Simulation summary

Formula	Space group	Method	Result
Nb1 Pd1 Ti2	#123	PBEsol	elastic constant C13 116.4 GPa; elastic constant C33 226.2 GPa; elastic constant C44 68.35 GPa; Poisson's ratio (Hill average) 0.345; longitudinal speed of sound in a polycrystal 5.479 km/s; transverse speed of sound in a polycrystal 2.666 km/s
Cs2IrCl4Br2	I4/mmm	PBEsol	elastic constant C13 8.74 GPa; elastic constant C33 14.93 GPa; elastic constant C44 7.49 GPa; largest spin moment on one atom 0.531 μB; Poisson's ratio (Hill average) 0.283; longitudinal speed of sound in a polycrystal 2.059 km/s